K4Ag4BrF15 [Cm, monoclinic]
functional: r²SCAN
unit cell volume: 836.2 Å³
number of atoms in the cell: 48

LaZrBiO6 [P312, trigonal]
functional: SevenNet-l3i5 (machine-learned potential)
unit cell volume: 141.1 Å³
number of atoms in the cell: 9

CoGa3 [P42/mnm]
functional: r2SCAN-L
unit cell volume (Z = 4): 247.7 Å³

AuGaSe2 [P4/nmm]
functional: PBE+D3(BJ)
unit cell volume: 159.8 Å³
number of formula units Z: 2

Zr2SSe2Te [P3m1]
functional: r2SCAN+rVV10
unit cell volume: 157.2 Å³
number of formula units Z: 1
volume per atom: 26.21 Å³

tricopper germanide [Pm-3m, cubic]
functional: HSE06
unit cell volume (4 atoms): 51.17 Å³

Ga2PSb [R3m, rhombohedral]
functional: PET-OMAD-S+D3(BJ) (machine-learned potential)
unit cell volume (hexagonal axes): 559.2 Å³
number of atoms in the cell: 24

HfZr2S6 [P-31m]
functional: PET-OMat-S+D3(BJ) (machine-learned potential)
unit cell volume (9 atoms): 195.4 Å³
volume per atom: 21.71 Å³

CdTe [Pbca]
functional: r2SCAN+rVV10
unit cell volume: 559.0 Å³
number of atoms in the cell: 16

ZrPt3S4Se4 [P3m1]
functional: PBE+D3(BJ)
unit cell volume: 235.9 Å³
number of atoms in the cell: 12

Na5Li4Ta3S12 [I-42m, tetragonal]
functional: r²SCAN
unit cell volume (48 atoms): 1193 Å³

In2GeSiO7 [Cm, monoclinic]
functional: PBE
unit cell volume: 284.3 Å³
number of formula units Z: 2

AlB3As4 [Imm2, orthorhombic]
functional: PBE+D3(BJ)
unit cell volume: 303.9 Å³
number of formula units Z: 2

BaPtH4 [Immm, orthorhombic]
functional: r2SCAN+rVV10
unit cell volume (Z = 2): 166.4 Å³
volume per atom: 13.87 Å³

gallium monophosphide [R-3m, rhombohedral]
functional: PBE
unit cell volume (hexagonal axes, Z = 6): 252.3 Å³
volume per atom: 21.02 Å³

ZrNiAuAl [P-3m1]
functional: LDA
unit cell volume (8 atoms): 127.1 Å³

K2In2IClBr2 [P4mm]
functional: PET-OMat-S (machine-learned potential)
unit cell volume: 287.0 Å³
number of atoms in the cell: 8

TaCo2 [Cmmm]
functional: PBEsol
unit cell volume (12 atoms): 147.3 Å³
volume per atom: 12.27 Å³

Ca3NP [P63/mmc, hexagonal]
functional: PBEsol
unit cell volume: 206.0 Å³
number of atoms in the cell: 10

Mg3Sc3CuGe2 [P-62m, hexagonal]
functional: PET-OMAD-S (machine-learned potential)
unit cell volume (Z = 1): 167.2 Å³
volume per atom: 18.58 Å³

MnCu2TeO6 [R3]
functional: CHGNet 0.3.0 (machine-learned potential)
unit cell volume (hexagonal axes): 339.3 Å³
number of formula units Z: 3

AZTS [I-42m, tetragonal]
functional: HSE06
unit cell volume (Z = 2): 371.5 Å³
volume per atom: 23.22 Å³

ZrNi4Zn2Ge [P4/mmm, tetragonal]
functional: r²SCAN
unit cell volume (8 atoms): 103.4 Å³

SrTiO3 [P4mm]
functional: r2SCAN+rVV10
remark: doubtful
unit cell volume: 59.57 Å³
number of atoms in the cell: 5